DFT results

DFT-PBE run on TiSr2N2Br2 (I4/mmm, No. 139) finished: unit cell volume (Z = 2) = 302.9 Å³
DFT (LDA) run on Cu3Ge (copper germanide) (I4/mmm, No. 139) finished: volume of the unit cell = 95.65 Å³, number of atoms in the cell = 8
DFT-r2SCAN run on Y5N4 (P-3m1, No. 164) finished: unit cell volume (9 atoms) = 151.1 Å³
DFT-PBEsol run on CoRh3Ru3 (R3m, No. 160) finished: cell volume V (hexagonal axes) = 275.1 Å³, number of formula units Z = 3, volume per atom = 13.10 Å³
DFT-PBEsol run on Zn6S5Se (P-4m2, No. 115) finished: unit cell volume = 236.5 Å³, number of atoms in the cell = 12
Stillinger-Weber (force field) run on HgCd3Se2Te2 (P3m1, No. 156) finished: cell volume (8 atoms) = 245.2 Å³
DFT-r2SCAN run on Rh5IrTi2 (I4/mmm, No. 139) finished: unit cell volume (Z = 2) = 224.9 Å³
DFT-HSE06 run on V2Na5KO2S6 (P2_1/m, No. 11) finished: conventional cell volume = 718.7 Å³, number of atoms in the cell = 32, volume per atom = 22.46 Å³
optB86b-vdW run on NaCdP (Pnma) finished: volume of the unit cell (Z = 4) = 250.2 Å³
DFT-PBEsol run on Ga2Al3N5 (Imm2) finished: volume of the unit cell (20 atoms) = 216.5 Å³
DFT-r2SCAN run on MgSiO3 post-perovskite (Cmcm) finished: conventional cell volume (Z = 4) = 162.4 Å³
r2SCAN+rVV10 run on Ga2NCl (P-6m2, No. 187) finished: unit cell volume (Z = 2) = 159.4 Å³, volume per atom = 19.92 Å³